Calculated properties

ZnMn2O4 in I41/amd by r2SCAN -> unit cell volume 301.0 Å³, number of atoms in the cell 28
Mn3Fe2Ge3 in P63/mcm by PBEsol -> unit cell volume 202.8 Å³, number of formula units Z 2
Ti2Ge3Si in Pmma by r2SCAN -> unit cell volume (12 atoms) 187.4 Å³
zinc-blende InBi by MS2 -> unit cell volume 300.4 Å³, number of atoms in the cell 8
Fe7Pt in Im-3m by r2SCAN -> unit cell volume (16 atoms) 197.9 Å³
YC2 in Pa-3 by r2SCAN -> unit cell volume (12 atoms) 179.4 Å³
Hf2NiP in P21/m by r2SCAN -> unit cell volume 128.7 Å³, number of atoms in the cell 8
La5Te4Br in R-3m by r²SCAN+rVV10 -> unit cell volume (hexagonal axes, 30 atoms) 977.1 Å³
LaGe2TaO8 in I-4 by r2SCAN -> unit cell volume 271.4 Å³, number of formula units Z 2
ScTiSi in P4/nmm by r2SCAN -> unit cell volume (6 atoms) 109.1 Å³, volume per atom 18.18 Å³
spinel Ni2GeO4 by PBEsol -> unit cell volume (56 atoms) 551.4 Å³
Mn7InO12 in Im-3 by r2SCAN -> unit cell volume 402.8 Å³, number of formula units Z 2
Ga5Sb4As in R3m by LDA -> unit cell volume (hexagonal axes, 30 atoms) 800.4 Å³
ZrCo4Al5 in P4/mmm by r2SCAN -> unit cell volume (Z = 1) 127.1 Å³
Cd3Zn3S5Se in Cm by Stillinger-Weber (force field) -> unit cell volume (24 atoms) 546.6 Å³
Ag2SiTe2Se in Cmc21 by r²SCAN+rVV10 -> unit cell volume 668.6 Å³, number of formula units Z 4, volume per atom 27.86 Å³
SrPbCdO2ICl in Cm by PBEsol -> unit cell volume (Z = 2) 330.7 Å³, volume per atom 23.62 Å³
W3Mo2Cl15 in R-3 by r²SCAN+U+rVV10 -> unit cell volume (hexagonal axes, 120 atoms) 2891 Å³
InScN2 in C2/m by PET-OMAD-S (machine-learned potential) -> unit cell volume (16 atoms) 190.0 Å³
Ti3CuAl2 in P2/m by LDA -> unit cell volume (12 atoms) 175.3 Å³, volume per atom 14.61 Å³
CoPd2ZrO6 in P63/mcm by r²SCAN+U -> unit cell volume 247.0 Å³, number of atoms in the cell 20, volume per atom 12.35 Å³
Ag3VO4 in Imm2 by PET-OMat-S (machine-learned potential) (remark: doubtful: it relaxed to a cell whose proportions differ from the given one's by over 8%) -> unit cell volume (Z = 2) 251.6 Å³
KInS2 in I-4m2 by rev-vdW-DF2 -> unit cell volume 207.1 Å³, number of formula units Z 2, volume per atom 25.89 Å³
HfTi2VO8 in Pm by MACE-MPA-0 (machine-learned potential) -> unit cell volume (Z = 1) 216.6 Å³